DFT results

Task: estimate the RPBE result for In2Al5 (C2/m).
Answer: volume of the conventional unit cell (Z = 2) 290.0 Å³ and volume per atom 20.71 Å³

Task: estimate the r²SCAN result for CaFePtSi2 (I-4m2).
Answer: volume of the conventional unit cell 160.9 Å³ and number of atoms in the cell 10